Computed values

r2SCAN meta-GGA run on Zn11ScGe (space group #12) finished: average Bader volume per Sc atom = 13.2 Å3, average Bader volume per Zn atom = 15.0 Å3, average Bader volume per Ge atom = 19.1 Å3